Calculated properties

compound; space group; system; theory; result
pyrope garnet Al2Mg3Si3O12; -; P replacing Si (P_Si), at the defect's most favorable μ limit; r²SCAN with HSE06 band edges; formation energy with Fermi level in mid gap -0.10 eV
intermetallic Th2Ag(110); #140; -; r²SCAN+rVV10; surface energy 1.5 J/m2